First-principles data

Crystal & Space group & System & Method & Remark & Result \\
\hline
As2Te2S & P-1 & electrons in the conduction band & r2SCAN + spin-orbit coupling & The undoped crystal's own electrons and holes change the coefficient by 10 μV/K or more up to 10¹⁸ per cm³ at 600 K and up to 10¹⁹ at 900 K, and the second set's often at heavier doping and lower temperature too. Those values hang on the gap, and on giving electrons and holes the same relaxation time. r2SCAN usually makes a gap too narrow. HSE06 gives these bands a gap of 0.74 eV & thermopower at 600 K for a doping level of 1e+18 cm⁻³ -366 μV K⁻¹; thermopower at 600 K for a doping level of 1e+19 cm⁻³ -376 μV K⁻¹; thermopower at 600 K for a doping level of 1e+20 cm⁻³ -202 μV K⁻¹; thermopower at 600 K for a doping level of 1e+21 cm⁻³ -47 μV K⁻¹ \\
NaZnSiO3(OH) & P212121 & electrons & r2SCAN + spin-orbit coupling & - & thermopower at 600 K for a doping level of 1e+18 cm⁻³ -482 μV K⁻¹; thermopower at 600 K for a doping level of 1e+19 cm⁻³ -287 μV K⁻¹; thermopower at 600 K for a doping level of 1e+20 cm⁻³ -115 μV K⁻¹ \\
pyrochlore LHO & - & p-type conduction & HSE06 + spin-orbit coupling & - & thermopower at 600 K for a doping level of 1e+18 cm⁻³ 713 μV K⁻¹; thermopower at 600 K for a doping level of 1e+19 cm⁻³ 515 μV K⁻¹; thermopower at 600 K for a doping level of 1e+20 cm⁻³ 322 μV K⁻¹; thermopower at 600 K for a doping level of 1e+21 cm⁻³ 159 μV K⁻¹ \\
SrBiGaO4 & Cmcm & electrons in the conduction band & HSE06 + spin-orbit coupling & - & thermopower at 600 K for a doping level of 1e+18 cm⁻³ -537 μV K⁻¹; thermopower at 600 K for a doping level of 1e+19 cm⁻³ -340 μV K⁻¹; thermopower at 600 K for a doping level of 1e+20 cm⁻³ -160 μV K⁻¹; thermopower at 600 K for a doping level of 1e+21 cm⁻³ -54 μV K⁻¹ \\
Nb3TeI7 & P3m1 & electrons in the conduction band & HSE06 + spin-orbit coupling & - & thermopower at 600 K for a doping level of 1e+18 cm⁻³ -651 μV K⁻¹; thermopower at 600 K for a doping level of 1e+19 cm⁻³ -453 μV K⁻¹; thermopower at 600 K for a doping level of 1e+20 cm⁻³ -262 μV K⁻¹; thermopower at 600 K for a doping level of 1e+21 cm⁻³ -86 μV K⁻¹ \\
K2NiF4-type dipotassium tetrafluorozincate & - & p-type conduction & r2SCAN + spin-orbit coupling & - & thermopower at 600 K for a doping level of 1e+18 cm⁻³ 683 μV K⁻¹; thermopower at 600 K for a doping level of 1e+19 cm⁻³ 485 μV K⁻¹; thermopower at 600 K for a doping level of 1e+20 cm⁻³ 291 μV K⁻¹; thermopower at 600 K for a doping level of 1e+21 cm⁻³ 141 μV K⁻¹ \\
Ruddlesden-Popper NaYTiO4 & Pbcm & p-type conduction & HSE06 + spin-orbit coupling & - & thermopower at 600 K for a doping level of 1e+18 cm⁻³ 669 μV K⁻¹; thermopower at 600 K for a doping level of 1e+19 cm⁻³ 471 μV K⁻¹; thermopower at 600 K for a doping level of 1e+20 cm⁻³ 279 μV K⁻¹; thermopower at 600 K for a doping level of 1e+21 cm⁻³ 140 μV K⁻¹ \\
Pt4SeS3 & P-4m2 & holes & r2SCAN + spin-orbit coupling & The undoped crystal's own electrons and holes change the coefficient by 10 μV/K or more up to 10¹⁸ per cm³ at 600 K and up to 10¹⁹ at 900 K, and the second set's often at heavier doping and lower temperature too. Those values hang on the gap, and on giving electrons and holes the same relaxation time. r2SCAN usually makes a gap too narrow. HSE06 gives these bands a gap of 1.44 eV & thermopower at 600 K for a doping level of 1e+18 cm⁻³ 422 μV K⁻¹; thermopower at 600 K for a doping level of 1e+19 cm⁻³ 474 μV K⁻¹; thermopower at 600 K for a doping level of 1e+20 cm⁻³ 297 μV K⁻¹; thermopower at 600 K for a doping level of 1e+21 cm⁻³ 154 μV K⁻¹ \\
cubic boron nitride & - & electrons in the conduction band & HSE06 + spin-orbit coupling & - & thermopower at 600 K for a doping level of 1e+18 cm⁻³ -563 μV K⁻¹; thermopower at 600 K for a doping level of 1e+19 cm⁻³ -366 μV K⁻¹; thermopower at 600 K for a doping level of 1e+20 cm⁻³ -179 μV K⁻¹; thermopower at 600 K for a doping level of 1e+21 cm⁻³ -52 μV K⁻¹ \\
RbH5P2O8 & C2/c & electrons & HSE06 + spin-orbit coupling & - & thermopower at 600 K for a doping level of 1e+18 cm⁻³ -497 μV K⁻¹; thermopower at 600 K for a doping level of 1e+19 cm⁻³ -302 μV K⁻¹; thermopower at 600 K for a doping level of 1e+20 cm⁻³ -127 μV K⁻¹ \\
Na3NpO4(OH)2 & Fdd2 & p-type conduction & HSE06 + spin-orbit coupling & - & thermopower at 600 K for a doping level of 1e+18 cm⁻³ 740 μV K⁻¹; thermopower at 600 K for a doping level of 1e+19 cm⁻³ 542 μV K⁻¹; thermopower at 600 K for a doping level of 1e+20 cm⁻³ 344 μV K⁻¹; thermopower at 600 K for a doping level of 1e+21 cm⁻³ 147 μV K⁻¹ \\
InP3 (indium triphosphide) & R-3m & p-type conduction & HSE06 + spin-orbit coupling & - & thermopower at 600 K for a doping level of 1e+18 cm⁻³ 14 μV K⁻¹; thermopower at 600 K for a doping level of 1e+19 cm⁻³ 15 μV K⁻¹; thermopower at 600 K for a doping level of 1e+20 cm⁻³ 20 μV K⁻¹; thermopower at 600 K for a doping level of 1e+21 cm⁻³ 46 μV K⁻¹ \\
Al2Mo3O12 & Pbcn & electrons & r2SCAN + spin-orbit coupling & The electrons are so heavy that they may hop rather than move in bands, which the calculation assumes & thermopower at 600 K for a doping level of 1e+18 cm⁻³ -815 μV K⁻¹; thermopower at 600 K for a doping level of 1e+19 cm⁻³ -616 μV K⁻¹; thermopower at 600 K for a doping level of 1e+20 cm⁻³ -418 μV K⁻¹; thermopower at 600 K for a doping level of 1e+21 cm⁻³ -221 μV K⁻¹ \\
LaSe2 (lanthanum diselenide) & P2_1/c & electrons in the conduction band & r2SCAN + spin-orbit coupling & The undoped crystal's own electrons and holes change the coefficient by 10 μV/K or more up to 10¹⁸ per cm³ at 600 K and up to 10¹⁹ at 900 K, and the second set's often at heavier doping and lower temperature too. Those values, of which some even have their sign reversed, hang on the gap, and on giving electrons and holes the same relaxation time. r2SCAN usually makes a gap too narrow. HSE06 gives these bands a gap of 0.66 eV & thermopower at 600 K for a doping level of 1e+18 cm⁻³ -148 μV K⁻¹; thermopower at 600 K for a doping level of 1e+19 cm⁻³ -276 μV K⁻¹; thermopower at 600 K for a doping level of 1e+20 cm⁻³ -111 μV K⁻¹ \\
Na3Bi & Fm-3m & holes & r2SCAN + spin-orbit coupling & The undoped crystal's own electrons and holes change the coefficient by 10 μV/K or more up to 10¹⁹ per cm³ at 300 K, up to 10²⁰ at 600 K and up to 10²⁰ at 900 K, and the second set's often at heavier doping and lower temperature too. Those values, of which some even have their sign reversed, hang on the gap, and on giving electrons and holes the same relaxation time. r2SCAN can close a real gap. HSE06 gives these bands no gap & thermopower at 600 K for a doping level of 1e+18 cm⁻³ -61 μV K⁻¹; thermopower at 600 K for a doping level of 1e+19 cm⁻³ 15 μV K⁻¹; thermopower at 600 K for a doping level of 1e+20 cm⁻³ 201 μV K⁻¹; thermopower at 600 K for a doping level of 1e+21 cm⁻³ 94 μV K⁻¹ \\
BaMg2Bi2 & P-3m1 & electrons in the conduction band & HSE06 + spin-orbit coupling & - & thermopower at 600 K for a doping level of 1e+18 cm⁻³ -560 μV K⁻¹; thermopower at 600 K for a doping level of 1e+19 cm⁻³ -396 μV K⁻¹; thermopower at 600 K for a doping level of 1e+20 cm⁻³ -214 μV K⁻¹; thermopower at 600 K for a doping level of 1e+21 cm⁻³ -73 μV K⁻¹ \\
SmBi2O4Cl & P4/mmm & p-type conduction & r2SCAN + spin-orbit coupling & - & thermopower at 600 K for a doping level of 1e+18 cm⁻³ 705 μV K⁻¹; thermopower at 600 K for a doping level of 1e+19 cm⁻³ 507 μV K⁻¹; thermopower at 600 K for a doping level of 1e+20 cm⁻³ 314 μV K⁻¹; thermopower at 600 K for a doping level of 1e+21 cm⁻³ 151 μV K⁻¹ \\
K2NaInAs2 & Ibam & electrons in the conduction band & HSE06 + spin-orbit coupling & - & thermopower at 600 K for a doping level of 1e+18 cm⁻³ -343 μV K⁻¹; thermopower at 600 K for a doping level of 1e+19 cm⁻³ -162 μV K⁻¹; thermopower at 600 K for a doping level of 1e+20 cm⁻³ -64 μV K⁻¹ \\
chalcopyrite magnesium silicon diphosphide & I-42d & p-type conduction & r2SCAN + spin-orbit coupling & - & thermopower at 600 K for a doping level of 1e+18 cm⁻³ 662 μV K⁻¹; thermopower at 600 K for a doping level of 1e+19 cm⁻³ 467 μV K⁻¹; thermopower at 600 K for a doping level of 1e+20 cm⁻³ 294 μV K⁻¹; thermopower at 600 K for a doping level of 1e+21 cm⁻³ 151 μV K⁻¹ \\
Sc2Te3 & C2/m & electrons & HSE06 + spin-orbit coupling & - & thermopower at 600 K for a doping level of 1e+18 cm⁻³ -45 μV K⁻¹; thermopower at 600 K for a doping level of 1e+19 cm⁻³ -285 μV K⁻¹; thermopower at 600 K for a doping level of 1e+20 cm⁻³ -193 μV K⁻¹; thermopower at 600 K for a doping level of 1e+21 cm⁻³ -55 μV K⁻¹ \\
α-divanadium pentoxide & Pmmn & p-type conduction & r2SCAN + spin-orbit coupling & - & thermopower at 600 K for a doping level of 1e+18 cm⁻³ 796 μV K⁻¹; thermopower at 600 K for a doping level of 1e+19 cm⁻³ 598 μV K⁻¹; thermopower at 600 K for a doping level of 1e+20 cm⁻³ 400 μV K⁻¹; thermopower at 600 K for a doping level of 1e+21 cm⁻³ 211 μV K⁻¹ \\
InSiP3 & Pnma & electrons in the conduction band & HSE06 + spin-orbit coupling & - & thermopower at 600 K for a doping level of 1e+18 cm⁻³ -453 μV K⁻¹; thermopower at 600 K for a doping level of 1e+19 cm⁻³ -393 μV K⁻¹; thermopower at 600 K for a doping level of 1e+20 cm⁻³ -214 μV K⁻¹; thermopower at 600 K for a doping level of 1e+21 cm⁻³ -76 μV K⁻¹ \\
Tl2SiS3 & P-1 & holes & HSE06 + spin-orbit coupling & - & thermopower at 600 K for a doping level of 1e+18 cm⁻³ 671 μV K⁻¹; thermopower at 600 K for a doping level of 1e+19 cm⁻³ 472 μV K⁻¹; thermopower at 600 K for a doping level of 1e+20 cm⁻³ 276 μV K⁻¹; thermopower at 600 K for a doping level of 1e+21 cm⁻³ 99 μV K⁻¹ \\
Bi2In4S9 & P2_1/m & electrons in the conduction band & HSE06 + spin-orbit coupling & - & thermopower at 600 K for a doping level of 1e+18 cm⁻³ -609 μV K⁻¹; thermopower at 600 K for a doping level of 1e+19 cm⁻³ -411 μV K⁻¹; thermopower at 600 K for a doping level of 1e+20 cm⁻³ -214 μV K⁻¹; thermopower at 600 K for a doping level of 1e+21 cm⁻³ -34 μV K⁻¹ \\